Calculated properties

r2SCAN gives CrPt5 (space group P4/mmm) (remark: doubtful) a unit cell volume of 90.28 Å³ and a number of formula units Z of 1.